First-principles data

Crystal; Symmetry; Functional; Result
post-perovskite calcium metastannate; -; r²SCAN; unit cell volume (Z = 4) 243.6 Å³
AlCaIr2Nb; I-4m2; r²SCAN; unit cell volume (10 atoms) 192.9 Å³
Ge2Si2Ti3V; Pm; SevenNet-0 (machine-learned potential); "unit cell volume (Z = 1) 120.1 Å³; volume per atom 15.02 Å³"
GeSn10C; P3m1; GFN1-xTB (tight binding); "cell volume (12 atoms) 349.8 Å³; volume per atom 29.15 Å³"